Simulation summary

At the r2SCAN+rVV10 shifted to the HSE06 gap level, tetragonal Ba2LuS3Br (space group P4/nmm) shows an ordinary refractive index at 589 nm of 2.24 and an index of refraction for c-polarized light (589 nm) of 2.22.
According to r2SCAN+U shifted to the HSE06 gap, CsVOF3 (space group Pbam) has a refractive index for 589 nm light polarised parallel to the a-axis of 1.73, a b-axis refractive index at 589 nm of 1.61 and an index of refraction for c-polarized light (589 nm) of 1.54.